- BaCdO2 (#62): r2SCAN+rVV10 total magnetic moment per atom 0.00 μ_B/atom